We ran r2SCAN meta-GGA on BaSrCu2S2F2 (P4mm) and found that its frequency of the most intense Raman mode is 94 cm⁻¹, its area percentage of the strongest Raman peak is 37, its Raman efficiency of the strongest peak is 650 ×10⁻⁹ per cm per sr, its total Raman scattering efficiency is 1700 ×10⁻⁹ per cm per sr and its average electronic contribution to the dielectric constant is 5.01.
We ran r²SCAN+rVV10 and r²SCAN on BiYTe3 (No. 160) and found that its frequency of the most intense Raman mode is 110 cm⁻¹, its area percentage of the strongest Raman peak is 36, its Raman efficiency of the strongest peak is 45000 ×10⁻⁹ per cm per sr, its total Raman scattering efficiency is 120000 ×10⁻⁹ per cm per sr and its average electronic contribution to the dielectric constant is 13.21.
We ran r2SCAN meta-GGA on Heusler InTiAu2 and found that its frequency of the most intense Raman mode is 80 cm⁻¹.
In the lab, Ga2S3 (γ, F-43m) shows an electronic permittivity of 5.8 (298 K, infrared reflectivity). When monoclinic gallium(III) sulfide is calculated with r2SCAN meta-GGA, the frequency of the most intense Raman mode is 226 cm⁻¹, the area percentage of the strongest Raman peak is 50, the Raman efficiency of the strongest peak is 1100 ×10⁻⁹ per cm per sr, the total Raman scattering efficiency is 2200 ×10⁻⁹ per cm per sr and the average electronic contribution to the dielectric constant is 5.47.
We ran r2SCAN meta-GGA on Hf2(AsO4)2(SO4) (Cc) and found that its frequency of the most intense Raman mode is 1011 cm⁻¹, its area percentage of the strongest Raman peak is 8, its Raman efficiency of the strongest peak is 31 ×10⁻⁹ per cm per sr, its total Raman scattering efficiency is 370 ×10⁻⁹ per cm per sr and its average electronic contribution to the dielectric constant is 2.78.
We ran r2SCAN meta-GGA on Al6Cd4O12Te (No. 217) and found that its frequency of the most intense Raman mode is 123 cm⁻¹, its area percentage of the strongest Raman peak is 27, its Raman efficiency of the strongest peak is 43 ×10⁻⁹ per cm per sr, its total Raman scattering efficiency is 160 ×10⁻⁹ per cm per sr and its average electronic contribution to the dielectric constant is 3.29.
When KIO3 (potassium iodate) (No. 146) is calculated with r2SCAN meta-GGA, the frequency of the most intense Raman mode is 751 cm⁻¹, the area percentage of the strongest Raman peak is 33, the Raman efficiency of the strongest peak is 1000 ×10⁻⁹ per cm per sr, the total Raman scattering efficiency is 3100 ×10⁻⁹ per cm per sr and the average electronic contribution to the dielectric constant is 3.26.
When ZnNa6S4 (No. 186) is calculated with r2SCAN meta-GGA, the frequency of the most intense Raman mode is 176 cm⁻¹, the area percentage of the strongest Raman peak is 18, the Raman efficiency of the strongest peak is 43 ×10⁻⁹ per cm per sr, the total Raman scattering efficiency is 240 ×10⁻⁹ per cm per sr and the average electronic contribution to the dielectric constant is 3.61.
We ran r2SCAN meta-GGA on ZrLa2SrO6 (No. 146) and found that its frequency of the most intense Raman mode is 226 cm⁻¹, its area percentage of the strongest Raman peak is 27, its Raman efficiency of the strongest peak is 150 ×10⁻⁹ per cm per sr, its total Raman scattering efficiency is 550 ×10⁻⁹ per cm per sr and its average electronic contribution to the dielectric constant is 4.08.
We ran r2SCAN meta-GGA on BaBiSe2O6Cl (No. 36) and found that its frequency of the most intense Raman mode is 822 cm⁻¹, its area percentage of the strongest Raman peak is 16, its Raman efficiency of the strongest peak is 180 ×10⁻⁹ per cm per sr, its total Raman scattering efficiency is 1100 ×10⁻⁹ per cm per sr and its average electronic contribution to the dielectric constant is 3.99.
We ran r²SCAN+rVV10 and r²SCAN on InAlSb2 (P-4m2) and found that its frequency of the most intense Raman mode is 52 cm⁻¹, its area percentage of the strongest Raman peak is 32, its Raman efficiency of the strongest peak is 4000 ×10⁻⁹ per cm per sr, its total Raman scattering efficiency is 12000 ×10⁻⁹ per cm per sr and its average electronic contribution to the dielectric constant is 11.98.
When BiTeI (P3m1) is measured, the electronic permittivity is 19 (in the basal plane). When BiTeI (bismuth telluroiodide) (No. 156) is calculated with r²SCAN+rVV10 and r²SCAN, the frequency of the most intense Raman mode is 109 cm⁻¹, the area percentage of the strongest Raman peak is 46, the Raman efficiency of the strongest peak is 17000 ×10⁻⁹ per cm per sr, the total Raman scattering efficiency is 36000 ×10⁻⁹ per cm per sr and the average electronic contribution to the dielectric constant is 10.47.
We ran r²SCAN+rVV10 and r²SCAN on C4H4Li2O6 (C2221) and found that its frequency of the most intense Raman mode is 3163 cm⁻¹, its area percentage of the strongest Raman peak is 24, its Raman efficiency of the strongest peak is 72 ×10⁻⁹ per cm per sr, its total Raman scattering efficiency is 290 ×10⁻⁹ per cm per sr and its average electronic contribution to the dielectric constant is 2.37.
We ran r2SCAN meta-GGA on BaCu2O4 (I41/a) and found that its frequency of the most intense Raman mode is 441 cm⁻¹, its area percentage of the strongest Raman peak is 24, its Raman efficiency of the strongest peak is 2100 ×10⁻⁹ per cm per sr, its total Raman scattering efficiency is 9000 ×10⁻⁹ per cm per sr and its average electronic contribution to the dielectric constant is 8.25.